{"compound": "Ga12FeY4", "space_group": "Im-3m, No. 229", "method": "r2SCAN meta-GGA", "magnetisation [T]": 0.071, "spin polarisation at Fermi level [%]": -38}